First-principles data

Q: What does DFT-r2SCAN give for Ni<sub>14</sub>CuSn (No. 38)?
A: The total spin moment M<sub>spin</sub> with spin–orbit coupling (SOC) is 8.82 μB per formula unit.

Task: estimate the DFT-r2SCAN result for Y6NiPt (Pmc21).
Answer: total spin moment M<sub>spin</sub> with spin–orbit coupling (SOC) 1.30 μB per formula unit

Q: What does DFT-r2SCAN give for Hf<sub>3</sub>NbCo<sub>8</sub> (No. 160)?
A: The total spin moment M<sub>spin</sub> with spin–orbit coupling (SOC) is 9.05 μB per formula unit.

Task: estimate the DFT-r2SCAN result for Ba<sub>4</sub>PdBi (No. 15).
Answer: total spin moment M<sub>spin</sub> with spin–orbit coupling (SOC) 0.31 μB per formula unit